* Li4Co3Fe(PO4)4 [Pm]: r2SCAN+U shear modulus G 54 GPa, elastic modulus 138 GPa
* CuH2C10O4F12 [P-1]: r2SCAN+rVV10 shear modulus G 5.9 GPa, elastic modulus 15.4 GPa, Poisson's ratio ν 0.31, crystal density 2.45 g/cm3, incompressibility K 12.1 GPa, universal elastic anisotropy index 8.5